Computed values

When Ta3CrSe8 (P-6m2, no. 187) is calculated with r2SCAN+rVV10, the density is 7.81 g/cm³.
When IrNiY2 (P21/m, no. 11) is calculated with DFT-r2SCAN, the shear modulus is 34.7 GPa, the Young's modulus is 92.8 GPa, the Poisson ratio is 0.34, the density is 8.54 g/cm³, the hydrostatic bulk modulus is 94.0 GPa and the universal anisotropy index is 0.52.
When TeSe2 (P-3m1, no. 164) is calculated with r2SCAN+rVV10 (remark: has imaginary modes; may be too low, without LO-TO splitting), the highest phonon frequency is 228 cm-1.
When CuLa3O (Pnma, no. 62) is calculated with DFT-r2SCAN, the volume is 24.4 Å³/atom.